DFT results

DFT-PBEsol gives tetragonal MnPd6Bi in P4/mmm, #123 a volume of the unit cell (8 atoms) of 124.5 Å³.

GFN1-xTB (tight binding) gives 3R-WSe2 (remark: doubtful: it relaxed to a cell whose proportions differ from the given one's by over 8%) a unit cell volume (hexagonal axes, Z = 3) of 168.7 Å³.

DFT-r2SCAN predicts that rhombohedral Mg2B2O in R-3m, #166 has a volume of the unit cell (hexagonal axes, Z = 3) of 143.4 Å³.

DFT-r2SCAN predicts that hexagonal NaNbO2 in P63/mmc, #194 has a unit cell volume of 87.12 Å³ and a number of atoms in the cell of 8.

r2SCAN+U predicts that Sr2Ti2O5 in P4/mmm has a cell volume of 119.7 Å³, a number of atoms in the cell of 9 and a volume per atom of 13.30 Å³.

DFT-PBEsol predicts that BaCaTi2O6 in Pmm2 has a unit-cell volume of 120.8 Å³ and a number of atoms in the cell of 10.

DFT-r2SCAN gives orthorhombic PtAgCu2 in Pmm2, #25 a unit cell volume of 56.06 Å³, a number of atoms in the cell of 4 and a volume per atom of 14.01 Å³.

HSE06+D3(BJ) gives monoclinic Sb2Te5 in C2/m, #12 a conventional cell volume of 449.5 Å³ and a number of atoms in the cell of 14.

DFT-r2SCAN gives galena (PbS) in Fm-3m a volume of the conventional unit cell (Z = 4) of 211.4 Å³.

DFT-r2SCAN gives rhombohedral Mn2InCr3Se8 in R-3m, #166 a cell volume (hexagonal axes) of 948.8 Å³ and a number of formula units Z of 3.

DFT-r2SCAN gives orthorhombic Fe5B in Cmcm, #63 a conventional cell volume of 252.7 Å³, a number of atoms in the cell of 24 and a volume per atom of 10.53 Å³.

MACE-MPA-0 (machine-learned potential) gives monoclinic Ca3Pd2As4 in C2/m, #12 a volume of the unit cell of 397.3 Å³ and a number of atoms in the cell of 18.

DFT-PBEsol gives cubic Li2PtAl in F-43m, #216 a volume of the conventional unit cell (16 atoms) of 215.3 Å³ and a volume per atom of 13.45 Å³.

DFT-r2SCAN gives PbO2 in Pnnm a conventional cell volume of 85.06 Å³ and a number of formula units Z of 2.

DFT-PBEsol gives BaZnGeS4 in P21/m a volume of the conventional unit cell of 334.0 Å³, a number of formula units Z of 2 and a volume per atom of 23.86 Å³.

SevenNet-l3i5 (machine-learned potential) gives ZrTi3Si8 in Cm a volume of the conventional unit cell (24 atoms) of 360.5 Å³ and a volume per atom of 15.02 Å³.

DFT-r2SCAN predicts that monoclinic SnGeSi8C2 in Cm, #8 has a conventional cell volume of 431.2 Å³ and a number of atoms in the cell of 24.

DFT-r2SCAN gives trigonal CaCd5As4 in P-3m1, #164 a cell volume V (Z = 1) of 237.2 Å³.

PET-MAD-S 1.6 (machine-learned potential) predicts that tetragonal Ba2Au3Sn4As in P-4m2, #115 has a volume of the unit cell (10 atoms) of 267.8 Å³.

PET-OMAD-S+D3(BJ) (machine-learned potential) gives orthorhombic InGaAlAs3 in Imm2, #44 a cell volume of 285.4 Å³ and a number of atoms in the cell of 12.

DFT-r2SCAN gives monoclinic LiLa2MoO6 in P21/c, #14 a unit cell volume of 250.6 Å³, a number of atoms in the cell of 20 and a volume per atom of 12.53 Å³.

r2SCAN+U gives hexagonal Sr3CoO5 in P63, #173 a conventional cell volume (Z = 2) of 280.3 Å³.

SevenNet-l3i5 (machine-learned potential) predicts that tetragonal RbLaSn2O6 in P4/mmm, #123 has a volume of the conventional unit cell of 140.3 Å³ and a number of atoms in the cell of 10.

DFT-r2SCAN gives orthorhombic MnFe2C in Pnma, #62 a cell volume (Z = 4) of 157.6 Å³.